* ScTlTe3 (space group Cmc21), on the lattice of ScInTe3: HSE06+D3(BJ) calculated electronic band gap 0.33 eV
* Y3Au4Ge2Si2 (space group Immm): r2SCAN meta-GGA calculated electronic band gap 0.00 eV
* CuHfInIr (space group F-43m): rSCAN calculated electronic band gap 0.00 eV
* Co2La6N (space group C2/m), (110) slab, 7.5 Å film: r2SCAN+rVV10+SOC calculated electronic band gap 0.00 eV